First-principles data

Crystal  Space group  Method  Formation energy [eV/atom]
L21 GaFeNi2  -  r2SCAN  -0.2
Li2PbNpO6  R3  r2SCAN  -2.2